Calculated properties

At the r2SCANh level, F<sub>3</sub>LiNa<sub>2</sub>O<sub>3</sub>W (R3) shows a volume of 12.2 Å³/atom.
At the r²SCAN level, RhPd2PtSn2 (Pmc21) shows an interband ε2 (0.5 eV) of 54, an interband ε2 (0.75 eV) of 59, an interband ε2 (1 eV) of 55, an interband ε2 (1.25 eV) of 37, an interband ε2 (1.5 eV) of 31 and an interband ε2 (2 eV) of 19.
According to r²SCAN, CsZnH3 (P21/c) has a mean phonon frequency (Cs) of 50 cm-1, a mean phonon frequency (Zn) of 121 cm-1 and a mean phonon frequency (H) of 926 cm-1.
At the r²SCAN level, hexagonal close-packed Tm shows an electrons outside the atoms per formula unit of 0.04.
According to r²SCAN, GaLa<sub>2</sub>Sn (P2<sub>1</sub>/m) has a plasma frequency of 2.51 eV, a rms Fermi velocity of 4.15 ×10⁵ m/s, a resistivity times mean free path of 35.1 ×10⁻¹⁶ Ω m², a lowest plasma frequency of 1.68 eV, a highest plasma frequency of 3.54 eV and a resistivity times mean free path along best axis of 17.9 ×10⁻¹⁶ Ω m².
According to r2SCAN+rVV10, Cd<sub>2</sub>S<sub>4</sub>Sn (I-4) has a mean Bader basin volume (Cd) of 20.2 Å³, a mean Bader basin volume (Sn) of 18.4 Å³ and a mean Bader basin volume (S) of 29.2 Å³.
According to r2SCAN+rVV10, AuLaSe (P4/nmm) has a reflectance (450 nm) of 32 %, a reflectance (550 nm) of 27 %, a reflectance (633 nm) of 33 % and a reflectance (650 nm) of 36 %.
According to r²SCAN, YZrAg4 (P4/mmm) has a formation energy of -0.18 eV/atom.
According to PBEsol, Pt<sub>2</sub>Si (I4/mmm) (remark: without LO-TO splitting) has a highest zone-center phonon frequency of 341 cm-1.
At the r²SCAN level, Ga on Sn's site next to a vacancy of O in alpha-SnO (P4/nmm) shows a metastable transition level above valence band (+1/0) of 0.34 eV and a metastable transition level above valence band (0/-1) of 0.29 eV.
According to r²SCAN, HfMg<sub>2</sub>Pt<sub>3</sub> (P-3m1) has an interband ε2 (3 eV) of 6.6 and an interband ε2 (5 eV) of 8.2.
At the PBEsol level, NiS<sub>4</sub>Y<sub>5</sub> (I4/m) shows a volume of 20.5 Å³/atom.
At the PBEsol level, CaSe<sub>3</sub>Sn<sub>2</sub> (P-3m1) shows a shear modulus (Hill average) of 30.40 GPa, a Young's modulus (Hill average) of 76.83 GPa, an elastic constant C11 of 90.99 GPa, an elastic constant C12 of 28.14 GPa, an elastic constant C13 of 41.91 GPa and an elastic constant C33 of 82.32 GPa.
At the r2SCAN+rVV10 level, Be<sub>3</sub>MgSSe<sub>3</sub> (Pm) shows a density of 3.61 g/cm³ and a cohesive energy of 4.17 eV/atom.
At the r2SCAN+rVV10 level, TlIF (P21/c) shows a field gradient Vzz (Tl) of 9.79 ×10²¹ V/m², a field gradient's asymmetry (Tl) of 0.52, a field gradient Vzz (I) of 124 ×10²¹ V/m², a field gradient's asymmetry (I) of 0.06, a quadrupole coupling size (I) of 2066 MHz and a highest NQR line (I) of 620 MHz.
At the r²SCAN level, AlLa<sub>3</sub>Pd<sub>3</sub> (Cmcm) shows a density of 7.51 g/cm³, an energy above competing phases of 32 meV/atom, a cohesive energy of 4.76 eV/atom and a states at Fermi level of 0.81 per eV per atom.
At the r²SCAN level, C<sub>3</sub>N<sub>3</sub>Sb<sub>2</sub>Ti<sub>8</sub> (P-3m1) shows a nearest neighbours (Ti–C) of 2.08 Å, a nearest neighbours (Ti–N) of 2.09 Å and a nearest neighbours (Ti–Sb) of 2.89 Å.
At the G0W0 with spin-orbit coupling level, SrCaSn (Pnma) shows a calculated band gap of 0.78 eV.
According to r²SCAN, MoReTa<sub>2</sub> (Fm-3m) has a density of 16.28 g/cm³, a mean distance to the nearest neighbour of 2.773 Å, a lattice constant a of 6.405 Å and a mean distance from the Re site to its 8 nearest neighbours of 2.773 Å.
At the r²SCAN level, Ga<sub>8</sub>O<sub>14</sub>Si (Pmc2<sub>1</sub>) shows a shear modulus of 51 GPa and a Young's modulus of 130 GPa.
At the SevenNet-l3i5 (machine-learned potential) level, AsAuS<sub>4</sub> (C2/c) shows a lowest optical phonon at the zone centre (negative if imaginary) of 48.69 cm⁻¹.
At the r²SCAN level, BaMgZn<sub>2</sub> (Pnma) shows a net magnetic moment of 0.00 μB/atom.
At the r²SCAN level, CuGe<sub>4</sub>NiY<sub>6</sub> (P2/c) shows a bulk modulus of 81 GPa.
According to HSE06, the H<sub>i</sub> defect in β-LaS<sub>2</sub> has a transition level above valence band (+1/0) of 1.29 eV and a transition level below conduction band (+1/0) of 0.02 eV.
At the r2SCAN+rVV10 level, SbSiTe2 (P-3m1) (no spin) shows a volume of 30.5 Å³/atom.
According to r²SCAN, Ru2ZnSi (Cmcm) has an elastic constant (C11) of 292 GPa, an elastic constant (C12) of 110 GPa, an elastic constant (C13) of 218 GPa, an elastic constant (C22) of 297 GPa, an elastic constant (C23) of 197 GPa and an elastic constant (C33) of 321 GPa.
At the r2SCAN+rVV10 level, ZnS2O6·6H2O (P-1) shows a calculated band gap of 5.84 eV.
At the r²SCAN level, Co<sub>16</sub>Si<sub>7</sub>Ti<sub>6</sub> (Fm-3m) shows a mean on site force constant (Ti) of 114 N/m, a mean on site force constant (Co) of 219 N/m and a mean on site force constant (Si) of 222 N/m.
At the r²SCAN level, a crystalline W<sub>3</sub>Ir electrode on ZrO<sub>2</sub>, with 4.5 O/nm² at the interface (remark: a learned potential made the glass) shows a work function of the parted electrode of 5.952 eV and a unrelaxed work of separation of 4.127 J/m².
According to r2SCAN+rVV10 with HSE06 band edges, PbTe(100)/CaSb<sub>2</sub>O<sub>6</sub>(10-12) has a valence offset (film less substrate) of 3.37 eV.
At the r²SCAN level, KO<sub>6</sub>TaU (Imma) shows a nearest neighbours (Ta–O) of 1.95 Å, a nearest neighbours (U–O) of 2.06 Å and a nearest neighbours (K–O) of 2.82 Å.
At the r2SCAN+rVV10 level, diamond-cubic Ge shows a net magnetic moment of 0.00 μB/atom.